First-principles data

With r2SCAN, we obtain for tetragonal MnTl2Se4 [#122] a volume of the conventional unit cell of 887.9 Å³ and a number of atoms in the cell of 28.
With r2SCAN, we obtain for LaPdAl3 [I4mm] a volume of the conventional unit cell of 204.5 Å³ and a number of atoms in the cell of 10.
Calculations on trigonal In3NiPd [#156] with PET-OMat-S (machine-learned potential) yield a volume of the conventional unit cell (5 atoms) of 97.47 Å³ and a volume per atom of 19.49 Å³.
With r2SCAN, we obtain for rhombohedral ZnPb6STe6 [#160] (remark: doubtful: the cells may differ in a second way, such as a distortion that only some of them made, so their differences needn't come from the stated change) a volume of the conventional unit cell (hexagonal axes) of 1361 Å³ and a number of atoms in the cell of 42.
With vdW-DF3-opt2, we obtain for PdPt2Te3Se3 [R3] a volume of the conventional unit cell (hexagonal axes, 27 atoms) of 606.3 Å³.
With r²SCAN+D3(BJ)-ATM, we obtain for orthorhombic VSc3O4Br4 [#42] a volume of the conventional unit cell (Z = 4) of 948.9 Å³.
Calculations on trigonal Be3CdS3Se [#156] with PBEsol yield a volume of the conventional unit cell (Z = 1) of 137.7 Å³.
With r2SCAN, we obtain for perovskite ScGdO3 a volume of the conventional unit cell (Z = 4) of 250.2 Å³.
Calculations on CsCl-type ZnAg with WC yield a volume of the conventional unit cell (2 atoms) of 30.42 Å³.
Calculations on Mg4TaNbN6 [Cm] with PBEsol yield a volume of the conventional unit cell (24 atoms) of 313.8 Å³.
Calculations on Sc2PdSb2 [R3m] with r²SCAN+rVV10 yield a volume of the conventional unit cell (hexagonal axes) of 689.7 Å³, a number of formula units Z of 6 and a volume per atom of 22.99 Å³.
Calculations on CuO [P42/mmc] with LDA yield a volume of the conventional unit cell (4 atoms) of 41.36 Å³ and a volume per atom of 10.34 Å³.
With HSE06, we obtain for monoclinic HfBaP2 [#12] a volume of the conventional unit cell of 195.8 Å³, a number of atoms in the cell of 8 and a volume per atom of 24.48 Å³.
With PBEsol, we obtain for tetragonal In2Zr5Ge [#139] a volume of the conventional unit cell of 327.2 Å³ and a number of atoms in the cell of 16.
With PBE, we obtain for orthorhombic Mg2TeS [#65] a volume of the conventional unit cell of 472.6 Å³, a number of formula units Z of 4 and a volume per atom of 29.54 Å³.
Calculations on tetragonal Sc5Si3 [#140] with r2SCAN yield a volume of the conventional unit cell (Z = 4) of 626.6 Å³ and a volume per atom of 19.58 Å³.
Calculations on tetragonal AlLi3Sb2 [#122] with r2SCAN yield a volume of the conventional unit cell (24 atoms) of 538.8 Å³ and a volume per atom of 22.45 Å³.
With r2SCAN, we obtain for orthorhombic Al4HfGeSb [#25] a volume of the conventional unit cell of 297.2 Å³, a number of formula units Z of 2 and a volume per atom of 21.23 Å³.
With HSEsol, we obtain for tetragonal CdAs2 [#98] a volume of the conventional unit cell (Z = 4) of 293.3 Å³ and a volume per atom of 24.44 Å³.
Calculations on hexagonal RuHfSi [#187] with MS-B86bl yield a volume of the conventional unit cell of 47.49 Å³ and a number of atoms in the cell of 3.
With AM05, we obtain for rhombohedral Ca2BO3F [#167] a volume of the conventional unit cell (hexagonal axes) of 921.3 Å³ and a number of formula units Z of 6.
Calculations on orthorhombic BiO4I [#29] with HSE06+D3 yield a volume of the conventional unit cell of 347.3 Å³ and a number of formula units Z of 4.
With r²SCAN+rVV10, we obtain for orthorhombic BiBa3As [#65] a volume of the conventional unit cell (20 atoms) of 873.8 Å³.
With PBEsol, we obtain for Sr2AlNbO6 [Fm-3m] a volume of the conventional unit cell (40 atoms) of 468.2 Å³.
Calculations on Fe2MnPtNi4 [Pmm2] with PET-OMat-S (machine-learned potential) yield a volume of the conventional unit cell of 96.54 Å³ and a number of atoms in the cell of 8.
With r²SCAN+rVV10, we obtain for tetragonal Zn4As2Se [#115] a volume of the conventional unit cell (42 atoms) of 864.4 Å³.
Calculations on rhombohedral MnBaF6 [#166] with r²SCAN+U yield a volume of the conventional unit cell (hexagonal axes, 24 atoms) of 330.7 Å³.
With HSE06+D3(BJ), we obtain for trigonal Ti3S5Se [#156] a volume of the conventional unit cell (9 atoms) of 165.9 Å³ and a volume per atom of 18.43 Å³.
Calculations on monoclinic Ga8O18B4 [#8] with r2SCAN yield a volume of the conventional unit cell of 678.0 Å³, a number of atoms in the cell of 60 and a volume per atom of 11.30 Å³.
With PBE, we obtain for BaTeS3 [Pnma] a volume of the conventional unit cell (20 atoms) of 584.0 Å³ and a volume per atom of 29.20 Å³.
With r2SCAN, we obtain for monoclinic Y2GeRuO8 [#5] a volume of the conventional unit cell (Z = 2) of 283.4 Å³ and a volume per atom of 11.81 Å³.
With r2SCAN, we obtain for tetragonal InAgTe2 [#122] a volume of the conventional unit cell (16 atoms) of 545.6 Å³.